Pb2CGe (R3m, No. 160), (11-20) slab, 6.1 Å thick film by PBEsol+D3(BJ) -> work function 3.36 eV
YPd2O4 (I41/a, No. 88), (101) slab, top layer O, then O and 3 Pd by r2SCAN meta-GGA -> work function 6.09 eV
Ta2Nb3Mo2 (R-3m, No. 166), (10-10) slab by r2SCAN meta-GGA -> work function 3.83 eV
Ba6PdAg (P-31c, No. 163), (10-11) slab, top layer Ba, then Ba, Ba, Ag and Pd by r2SCAN meta-GGA -> work function 2.31 eV
SrGeO3 (Pm-3m), (100) surface, ending in GeO2 over SrO by r2SCAN meta-GGA -> work function 6.05 eV
U2Fe2C3 (C2/m), (20-1) surface by r2SCAN meta-GGA -> work function 2.74 eV
Y8CuAl3 (P63mc, No. 186), (0001) slab, top layer Y, then Cu by r2SCAN meta-GGA -> work function 3.14 eV
Ba2Ag3AlSn4 (P-4m2), (001) surface, ending in Ba over Sn by r2SCAN meta-GGA -> work function 1.84 eV
Fe6SiB2 (Immm, No. 71), (112) slab by r2SCAN meta-GGA -> work function 4.52 eV
YCuIn (P-62m, No. 189), (10-10) slab, 19.3 Å thick film by DFT-LDA -> work function 3.59 eV
Ga2PBi (I-42d), (110) surface, 6.2 Å film by WC -> work function 4.65 eV
MoMn4OsZn2C (Pmmm, No. 47), (112) slab by r2SCAN meta-GGA -> work function 4.76 eV
YPt2Sn (P63/mmc, No. 194), (0001) slab, top layer Pt, then Sn by r2SCAN meta-GGA -> work function 4.57 eV
Ba3Cu2As4 (C2/m), (100) surface, ending in Ba over As by r²SCAN+rVV10 -> work function 2.56 eV
Ti4MoIr5 (P4/mmm, No. 123), (101) slab, 8.5 Å thick film by HSE06 hybrid DFT -> work function 3.80 eV
FeSbTe (P21/c, No. 14), (100) slab, top layer Te, then Fe by r2SCAN meta-GGA -> work function 4.68 eV
Y3Au (Pnma, No. 62), (021) slab by r2SCAN meta-GGA -> work function 3.26 eV
SrSc3Te6 (C2/m, No. 12), (001) slab by DFT (PBEsol) -> work function 3.24 eV
ScPt2Si (Cmcm, No. 63), (001) slab, top layer Pt, then Pt by r2SCAN meta-GGA -> work function 4.64 eV
AuCd4 (I4/m, No. 87), (121) slab by r²SCAN+rVV10 -> work function 4.29 eV
Ba4Mo3O10 (I4/mmm), (101) surface, ending in O over Ba, O, Ba and O by r2SCAN meta-GGA -> work function 1.47 eV
Ba2RhO4 (I4/mmm, No. 139), (001) slab by r2SCAN meta-GGA -> work function 2.60 eV
TaNb4Si3 (I4/mcm, No. 140), (100) slab, 10.0 Å thick film by BEEF-vdW -> work function 4.46 eV
MnNi3Al2 (P-3m1), (0001) surface, ending in half a plane of Ni over Al by r2SCAN meta-GGA -> work function 4.13 eV
Co2O(PO4) (I41/amd, No. 141), (001) slab, top layer a half layer of Co, then 2 O by r2SCAN meta-GGA -> work function 5.43 eV
Ti2NbAl5 (I4/mmm, No. 139), (100) slab, 9.8 Å thick film by HSE06 hybrid DFT -> work function 4.23 eV
VMo3 (Fm-3m, No. 225), (210) slab by r2SCAN meta-GGA -> work function 4.09 eV
Ti4NbCo5 (P4/mmm, No. 123), (105) slab by r2SCAN meta-GGA -> work function 4.21 eV
CoGe2 (Cmce), (001) surface, ending in half a plane of Ge over Ge by r2SCAN meta-GGA -> work function 4.66 eV
TiPd6In (P4/mmm, No. 123), (101) slab, top layer 1.5 Pd (out of 2 Pd), then TiPd by r2SCAN meta-GGA -> work function 4.34 eV
MoSi2-type Au2Al (I4/mmm, No. 139), (101) slab, 6.2 Å thick film by r2SCAN meta-GGA -> work function 4.60 eV
CaPd2Ge2 (I4/mmm, No. 139), (101) slab, top layer Ca, then Pd by r2SCAN meta-GGA -> work function 2.44 eV